Calculated properties

When Ba2BiTaO6 (R-3) is calculated with PBEsol, the volume of the unit cell (hexagonal axes) is 466.3 Å³ and the number of formula units Z is 3.

When InB4PSb4 (I-4, No. 82) is calculated with PET-OMAD-S (machine-learned potential), the unit cell volume is 372.9 Å³ and the number of atoms in the cell is 20.